Computed values

## ZrTiC2 in P-3m1
HSE results
elastic stiffness c33: 491.0 GPa
elastic stiffness c44: 183.9 GPa
ν_VRH: 0.208
polycrystalline longitudinal elastic wave velocity v_l: 9.145 km/s
transverse elastic wave velocity in the polycrystal: 5.553 km/s
Debye temperature from elastic constants: 810.4 K

## cristobalite-type BPO4 in I-4, at 12 GPa
r²SCAN results
elastic stiffness c33: 257.0 GPa
elastic stiffness c44: 110.0 GPa
ν_VRH: 0.214
polycrystalline longitudinal elastic wave velocity v_l: 8.149 km/s
transverse elastic wave velocity in the polycrystal: 4.918 km/s
Debye temperature from elastic constants: 777.9 K